| compound | space group | system | method | result |
|---|---|---|---|---|
| ordered LaCuGe0.5Sn0.5 | P-6m2, #187 | - | DFT-HSE06 | density of states within about 0.2 eV of the Fermi level 0.243 states/eV per atom |
| TmMoO4 | C2/c | - | r²SCAN+U | electrons per atom (filled shells, Tm 5d) 1.1; band centre from the valence band top (filled shells, Tm 5d) -4.66 eV; electrons per atom (filled shells, Mo 4d) 3.5; band centre from the valence band top (filled shells, Mo 4d) -4.94 eV; electrons per atom (filled shells, O 2p) 4.9; band centre from the valence band top (filled shells, O 2p) -3.96 eV |
| Fr2GeCl4 | I4/mmm, #139 | - | r²SCAN+rVV10 shifted to the HSE06 gap | theoretical onset above band gap 0.00 eV; onset of direct absorption at 10 per μm 2.29 eV; direct absorption at 589 nm 0.00 per μm; efficiency of an ideal solar cell 0.5 μm thick by direct absorption 18.5 % |
| SrHgIn2Ge | I4mm, #107 | -2.4% equibiaxial strain in (110) | rev-vdW-DF2 | density of states within about 0.2 eV of the Fermi level 0.310 states/eV per atom; energy relative to the unstrained cell 5.158 meV/atom; mean in-plane stress, positive in tension -1.357 GPa |